Computed values

Calculations on electron carriers in Cu2CdSiTeSe3 in Cm, monoclinic with r²SCAN with spin–orbit coupling (remark: The undoped crystal's own electrons and holes change the coefficient by 10 μV/K or more up to 10¹⁸ per cm³ at 900 K, and the second set's often at heavier doping and lower temperature too. Those values hang on the gap, and on giving electrons and holes the same relaxation time. r2SCAN usually makes a gap too narrow. HSE06 gives these bands a gap of 1.28 eV) yield a thermopower at 300 K for a doping level of 1e+18 cm⁻³ of -216 μV K⁻¹, a thermopower at 300 K for a doping level of 1e+19 cm⁻³ of -76 μV K⁻¹ and a thermopower at 300 K for a doping level of 1e+20 cm⁻³ of -43 μV K⁻¹.
Calculations on a neutral nitrogen vacancy (V_{N}) in TaWN2 in P-6m2, hexagonal (N-rich) with r2SCAN yield a formation enthalpy of 1.4 eV.
With r²SCAN+rVV10, we obtain for CrSe2 in P-3m1 a worst-axis ρ0λ of 24.4 ×10⁻¹⁶ Ω m² and a degree of transport spin polarisation of 35 %.
With r²SCAN+rVV10 shifted to the HSE06 gap, we obtain for La3InTe6 in Cmc21, orthorhombic a calculated optical absorption onset relative to Eg of 0.26 eV, a threshold energy for direct absorption of 10 per micrometer of 2.42 eV, an α at 589 nm (direct transitions only) of 5.5 per μm and a limiting efficiency of a 0.5-micrometre-thick solar cell based on the direct absorption spectrum of 21.8 %.
Calculations on Cs2RhVS4 in Fddd, orthorhombic with r²SCAN+rVV10 shifted to the HSE06 gap yield a calculated optical absorption onset relative to Eg of 0.01 eV and a limiting efficiency of a 0.5-micrometre-thick solar cell based on the direct absorption spectrum of 31.0 %.
With r2SCAN, we obtain for La2MgPt4Si3 in P-4m2, tetragonal an unscreened free-electron (Drude) plasma energy of 3.96 eV, a lowest of the three principal unscreened plasma energies of 2.27 eV, a lowest plasmon energy of 15.33 eV, a plasmonic figure of merit −ε′/ε″ at 633 nm of 0.13, a solar energy absorption of an opaque layer of 43 % and a luminous transmittance T_lum for a 10 nm thin film of 39 %.
Calculations on La6Bi3SbTe2 in C2/m with r²SCAN+rVV10 yield a Drude plasma frequency of 3.27 eV, a root-mean-square Fermi velocity of 6.30 ×10⁵ m/s, a resistivity–mean free path product (ρλ) of 29.4 ×10⁻¹⁶ Ω m², an ωp,min of 3.21 eV, a highest plasma frequency ωp in any direction of 3.31 eV and a resistivity–mean free path product along the best axis of 28.6 ×10⁻¹⁶ Ω m².
With r²SCAN+rVV10 shifted to the HSE06 gap, we obtain for C18H20CoN4O6 in P-1, triclinic a refractive index at 589 nm for light polarized at 21° to a of 1.53, a refractive index n for 589 nm light polarised at 14° to the c axis of 1.75 and a refractive index at 589 nm for light polarized at 9° to b of 1.82.
With r2SCAN, we obtain for ScPtAs in P-62m, hexagonal a Drude plasma frequency of 1.15 eV, a root-mean-square Fermi velocity of 3.23 ×10⁵ m/s, a resistivity–mean free path product (ρλ) of 129 ×10⁻¹⁶ Ω m², an ωp,min of 1.01 eV, a highest plasma frequency ωp in any direction of 1.39 eV and a resistivity–mean free path product along the best axis of 87.7 ×10⁻¹⁶ Ω m².
With r²SCAN with HSE06 band edges, we obtain for O on N's site in Sr2(CN2)Cl2 in C2/m (in the growth that favours it most) (remark: further charges may be stable) a formation energy for EF in the middle of the band gap of 1.60 eV.
Calculations on Fe3CrV2(PO4)6 in P1, triclinic with r²SCAN+U yield a magnetic polarization J of 0.055 T.
With r2SCAN, we obtain for MnGe13Si17P in Pm, monoclinic an energy above the hull (EAH) of 53 meV atom⁻¹, an energy of cohesion of 4.24 eV/atom and a theoretical density of 3.70 g/cm^3.
With r2SCAN, we obtain for Na3Mn3VSe8 in R-3m, rhombohedral a net spin moment of 0.9 μ_B/atom.
With PET-OMAD-S (machine-learned potential), we obtain for Zn3Cu in Pmmm, orthorhombic a shear modulus (VRH average) of 39.71 GPa, an E_VRH of 105.3 GPa, an isotropic Poisson ratio (VRH) of 0.326, a polycrystalline longitudinal sound velocity of 4.309 km s⁻¹, a polycrystalline shear wave velocity of 2.190 km s⁻¹ and a Debye temperature from elastic constants of 310.6 K.
With r²SCAN+U, we obtain for Na2MgCoF7 in Imma, orthorhombic an n-type DOS effective mass of 36 m0, an effective density of states at the conduction band edge at 300 K of 5.4e+21 per cm³, a separation between the lowest conduction band and the next one of the same spin of 0.10 eV, a hole effective mass mp* of 37 m0, a m*_DOS,h of 27 m0 and an effective density of states in the valence band at 300 K of 3.6e+21 per cm³.
Calculations on InGa3N4(010) [wurtzite (11-20)] covered by Al(110) with r²SCAN+rVV10 (remark: this method failed a lab check: work of separation) yield a W_sep of 2.06 J/m2.